formula  symmetry  functional  average volume per atom [Å³ per atom]
BaMg17Zn18Se18S18  P3m1  r²SCANh  23.2
LuY$_2$ScO$_6$  P3m1, no. 156  AM05  12.5
SnAs$_2$  Pbam, no. 55  r²SCAN+rVV10  27.1
AgLuO  P4/nmm, no. 129  AM05  16.9